DFT results

hybrid DFT (HSE06) run on calcium lutetium zirconium oxide (CaLu2ZrO6) (No. 146) finished: volume of the unit cell (hexagonal axes) = 412.1 Å³, number of atoms in the cell = 30
DFT (r2SCAN) run on Bi2S2Te (No. 69) finished: unit cell volume (20 atoms) = 558.3 Å³
DFT (PBEsol) run on ZnSiO3 (No. 72) finished: unit cell volume = 560.1 Å³, number of atoms in the cell = 40, volume per atom = 14.00 Å³
r²SCAN+rVV10 run on Ba8RhP3Cl4 (R-3m) finished: volume of the unit cell (hexagonal axes) = 1640 Å³, number of atoms in the cell = 48, volume per atom = 34.16 Å³
MACE-MPA-0 (machine-learned potential) run on Sc2Zn3Al (P63/mmc) finished: volume of the unit cell (12 atoms) = 204.4 Å³
DFT (PBE) run on titanium vanadium oxide (TiVO4) (No. 119) finished: conventional cell volume = 135.7 Å³, number of atoms in the cell = 12, volume per atom = 11.31 Å³
DFT (r2SCAN) run on Mg2SbN3 (No. 39) finished: unit cell volume = 340.1 Å³, number of atoms in the cell = 24
CHGNet 0.3.0+D3(BJ) (machine-learned potential) run on C4H21NO6 (P21/m) finished: unit cell volume (Z = 2) = 496.3 Å³
DFT (PBEsol) run on Al-Cu compound AlCu (No. 166) finished: unit cell volume (hexagonal axes, Z = 3) = 79.76 Å³
hybrid DFT (HSE06) run on Sn5S2Se2Te (R3m) finished: unit-cell volume (hexagonal axes) = 826.8 Å³, number of atoms in the cell = 30
DFT (r2SCAN) run on hafnium niobium indium carbide (HfNbInC) (No. 164) finished: volume of the conventional unit cell (Z = 2) = 133.3 Å³, volume per atom = 16.67 Å³
DFT (PBE) run on V-Mo-Co-Ni compound VMoCoNi3 (No. 5) finished: unit cell volume (12 atoms) = 142.2 Å³